Simulation summary

tetragonal Ge2 Mn2 Na1 (I4/mmm) / DFT (r2SCAN) / unit cell volume: 188.0 Å³ / number of atoms in the cell: 10
rhombohedral Cl6 Cs1 Sb1 (R-3) / r2SCAN+D3(BJ)-ATM / unit-cell volume (hexagonal axes, 24 atoms): 710.1 Å³ / volume per atom: 29.59 Å³
trigonal Hg1 S2 W1 (P-3m1) / r2SCAN+rVV10 / cell volume V: 317.1 Å³ / number of atoms in the cell: 16
monoclinic Bi1 Cl1 Hg1 O2 (C2/m) / r2SCAN+D4 / volume of the conventional unit cell (Z = 4): 430.4 Å³